{"compound": "La2AgAu", "space_group": "Amm2", "method": "PET-MAD-S 1.6 (machine-learned potential)", "unit-cell volume (8 atoms) [Å³]": 224.6}
{"compound": "Na2Sr3LaCuZn4Si5", "space_group": "P63mc", "method": "r2SCAN+rVV10", "unit-cell volume (32 atoms) [Å³]": 714.6, "volume per atom [Å³]": 22.33}